Calculations on triclinic C<sub>26</sub>H<sub>30</sub>N<sub>4</sub>S<sub>4</sub> in P-1 with r2SCAN+rVV10 yield a C–H nearest-neighbor distance of 1.08 angstrom, a C–N nearest-neighbor distance of 1.30 angstrom, a distance between nearest carbon atoms of 1.37 angstrom and a C–S nearest-neighbor distance of 1.71 angstrom.

With DFT (r2SCAN), we obtain for Sc5Ni4Si6 in Immm a Ni–Si nearest-neighbor distance of 2.30 angstrom and a Sc–Si nearest-neighbor distance of 2.63 angstrom.